1. Rb$_2$UO$_4$ (rubidium uranate) (space group I4/mmm): revTPSS average volume per atom 19.2 Å³/atom
2. a-Al$_2$SiO$_5$, C$_\text{Si}$ defect: HSE06 hybrid DFT (remark: this method missed its lab check; a learned potential made the glass; HSE06 spreads holes too much in silica; only 3 of 6 sites gave a value) standard deviation over sites of the vertical charge transition level above the VBM, charge -2 to -1 0.72 eV
3. Mg$_2$Ca$_4$Sb$_2$S$_3$ (space group P$\bar{3}$m1), (01$\bar{1}$3) facet: r2SCAN+rVV10 surface ionization energy 3.56 eV
4. Ru$_4$V$_3$Ge (space group Pmmm): r2SCAN meta-GGA unscreened Drude plasma frequency ħω_p 3.87 eV, lowest principal unscreened plasma frequency 2.36 eV, lowest-energy plasmon 17.77 eV, solar absorptance at zero transmittance 40 %, visible transmittance T$_{vis}$ at a film thickness of 10 nm 12 %, bandwidth of hyperbolic dispersion 0.00 eV